Simulation summary

r2SCAN meta-GGA predicts that MoNP (space group Cmc21) has a total magnetic moment per formula unit of 0.00 μB.
r²SCAN+U predicts that Fe2Mg3O7 (space group Cmc21) has a total magnetic moment of 0.00 μB/formula unit.